DFT results

With r²SCAN, we obtain for tetragonal Fe$_2$CrAl (space group P4mm) a field gradient Vzz (Fe) of -2.07 ×10²¹ V/m², a field gradient's asymmetry (Fe) of 0.00, a field gradient Vzz (Cr) of -4.45 ×10²¹ V/m², a field gradient's asymmetry (Cr) of 0.00, a quadrupole coupling size (Cr) of 16.2 MHz and a highest NQR line (Cr) of 8.08 MHz.

With r²SCAN, we obtain for Ba2Au3ZnSn4 (space group P-4m2) a states at the Fermi level of 0.37 per eV per atom.

Calculations on triclinic C$_{19}$H$_{16}$N$_2$OS (space group P1) with r²SCAN+rVV10 yield a gap slope with pressure of -89.4 meV/GPa, a calculated gap slope with log volume of 1.04 eV, a calculated least direct gap slope with log volume of 1.01 eV and a hydrostatic bulk modulus of 11.6 GPa.

Calculations on tetragonal RuIn$_3$ (space group P4$_2$/mnm) with HSE06 yield a calculated band gap of 0.5 eV.